crystal & symmetry & system & functional & remark & result \\
\hline
zinc-blende AlAs & F-43m & As vacancy & r2SCAN with HSE06 band edges & - & unpaired electrons (charge +2) 1; unpaired electrons (charge +1) 0.00; unpaired electrons (charge 0) 1; unpaired electrons (charge -1) 0.00 \\
Fe4Te3Se & Cmm2 & - & r2SCAN+rVV10 & - & mean electron mass 2.50 electron masses \\
Cr2SnO5 & Cmcm & - & r2SCAN+U+rVV10 & - & net moment 0.00 μB per atom \\
HoSbO4 & P-1 & - & HSE06 hybrid DFT & 4f levels left out & calculated band gap 4.35 eV \\
Fe6Ga & R-3m & - & r2SCAN meta-GGA & - & calculated band gap 0.00 eV \\
SrMg4Pd & Pmma & - & r2SCAN meta-GGA & - & mean Bader charge (Sr) 1.23 e; mean Bader charge (Mg) 0.72 e; mean Bader charge (Pd) -4.13 e \\
CsNO2 & P3_121 & - & r2SCAN meta-GGA & signs depend on the cell's orientation & second-harmonic coefficient (d11) 0.21 pm/V \\
HfH2Se2 & C2/m & - & r2SCAN meta-GGA & doubtful & mean electron mass 0.50 electron masses \\
Li2InAlSe2S2 & C2 & - & r2SCAN0 & - & calculated band gap 3.95 eV \\
Ag2InGaTe2Se2 & C2 & - & HSE06 + spin-orbit coupling & - & undoped Seebeck coefficient (best conducting, 600 K) -598 μV/K; undoped Seebeck coefficient (best conducting, 900 K) -406 μV/K; undoped Seebeck coefficient (second, 600 K) -620 μV/K; undoped Seebeck coefficient (second, 900 K) -418 μV/K; undoped Seebeck coefficient (third, 600 K) -609 μV/K; undoped Seebeck coefficient (third, 900 K) -401 μV/K \\
Nb4FeGa & P4/mcc & - & r2SCAN meta-GGA & - & field gradient Vzz (Ga) 5.11 ×10²¹ V/m²; field gradient's asymmetry (Ga) 0.00; quadrupole coupling size (Ga) 21.1 MHz; highest NQR line (Ga) 10.6 MHz \\
AlCl3 & R-3 & - & r2SCAN+rVV10 & - & hole mass (in the ab plane) 4.0 m_e; hole mass (along c) 5.0 m_e \\